| crystal | space group | theory | result |
|---|---|---|---|
| C15 HfZn2 | Fd-3m | rev-vdW-DF2 | volume of the conventional unit cell (24 atoms) 381.6 Å³ |
| GeMoO4 | #65 | r²SCAN+U | cell volume V (12 atoms) 124.6 Å³ |
| La3In4Ge | I4/mcm | CHGNet 0.3.0 (machine-learned potential) | volume of the conventional unit cell (Z = 4) 919.5 Å³ |
| Zr4Se3S5 | #1 | PET-MAD-S 1.6 (machine-learned potential) | unit cell volume 266.1 Å³; number of atoms in the cell 12; volume per atom 22.17 Å³ |
| Al9Fe2Ca | #191 | r²SCAN | unit cell volume 205.7 Å³; number of atoms in the cell 12 |
| FeNdRa2O5 | #46 | r²SCAN+U | volume of the conventional unit cell 612.0 Å³; number of formula units Z 4 |
| C14H10N8S2 | P-1 | r²SCAN+rVV10 | volume of the unit cell 726.2 Å³; number of atoms in the cell 68 |
| BeBiCl5 | #63 | r²SCAN+rVV10 | unit cell volume (28 atoms) 756.8 Å³; volume per atom 27.03 Å³ |
| PdMn2B | #63 | PBEsol | cell volume V (16 atoms) 169.9 Å³ |
| NaCsTe | F-43m | SevenNet-0 (machine-learned potential) | cell volume V 570.8 Å³; number of atoms in the cell 12 |
| WMoAgAl9 | P312 | r²SCAN | cell volume V 184.3 Å³; number of formula units Z 1 |
| In2Lu | #191 | r²SCAN | cell volume V (3 atoms) 72.51 Å³ |
| pyrite-type magnesium ditelluride | #205 | PET-OMAD-S (machine-learned potential) | conventional cell volume 342.6 Å³; number of atoms in the cell 12 |
| VTaTiC2 | #160 | r²SCAN | unit cell volume (hexagonal axes, Z = 3) 172.3 Å³ |
| AcGeS | P4/nmm | r²SCAN+rVV10 | volume of the conventional unit cell (Z = 2) 158.2 Å³ |
| PtZrGe | #186 | r²SCAN+rVV10 | unit cell volume (Z = 2) 107.2 Å³ |
| sodium arsenide (Na3As) | #194 | PET-OMAD-S (machine-learned potential) | volume of the unit cell (8 atoms) 199.0 Å³; volume per atom 24.87 Å³ |
| coulsonite (V2FeO4) | - | PBEsol | unit cell volume (Z = 8) 569.5 Å³ |
| NbCuCs2S4 | #70 | r²SCAN | volume of the unit cell (64 atoms) 2006 Å³ |
| C10H12N2O8Te2 | #2 | rVV10 | unit-cell volume 371.1 Å³; number of formula units Z 1 |
| AlScGaIn3P6 | #5 | PBEsol | unit-cell volume (Z = 2) 566.2 Å³; volume per atom 23.59 Å³ |
| Sn3PbO8 | #65 | PBEsol | volume of the unit cell (Z = 2) 304.2 Å³ |
| PdCs2H4 | #139 | r²SCAN | conventional cell volume (Z = 2) 347.5 Å³ |
| SnHfPb2S6 | #25 | PET-OMat-S (machine-learned potential) | unit cell volume (Z = 1) 273.6 Å³ |